Y₃Ni₄Ga₄ (Immm, orthorhombic) by r2SCAN → net magnetic moment 0.00 μB per formula unit
CoSe (P3̄m1, trigonal) by r2SCAN+rVV10 → net magnetic moment 0.00 μB per formula unit
Cs₄Fe₃CoF₁₂ (R3̄m, rhombohedral) by r2SCAN (remark: another spin order may be lower) → net magnetic moment 9.52 μB per formula unit
BaSb (P6̄m2, hexagonal) by r2SCAN+rVV10 → net magnetic moment 0.00 μB per formula unit
Ca₇Zn₁₆GeSb₁₆ (C2/m, monoclinic) by HSEsol → net magnetic moment 0.00 μB per formula unit
In₂CoNi₉ (P4/mmm, tetragonal) by PBEsol (remark: another spin order may be lower) → net magnetic moment 5.21 μB per formula unit
NbW₂S₅Cl (P3̄m1, trigonal) by HSE06+D3 → net magnetic moment 0.00 μB per formula unit
MgGa₂Si₂O₈ (Cmce, orthorhombic) by r2SCAN → net magnetic moment 0.00 μB per formula unit